formula, symmetry, theory, remark, result
6R-CaGe2, -, HSE06 + spin-orbit coupling, -, intrinsic S at T = 300 K (DOS scattering model) 38 μV K⁻¹; intrinsic S at T = 600 K (DOS scattering model) 70 μV K⁻¹; intrinsic S at T = 900 K (DOS scattering model) 69 μV K⁻¹
Ag3Sc2Ge3, "Pmmn, orthorhombic", r2SCAN meta-GGA, -, ρ 7.19 g/cm^3; E_compound − E_competing phases 48 meV per atom; E_coh 3.94 eV atom⁻¹; total density of states (TDOS) at EF 0.39 per eV per atom
Rh2La2MgLiSi4, "C222, orthorhombic", r2SCAN meta-GGA, -, V/N 18 A^3/atom
K2TlBr3, Immm, r2SCAN meta-GGA, doubtful, harmonic mean of the directional hole effective masses 0.946 m_e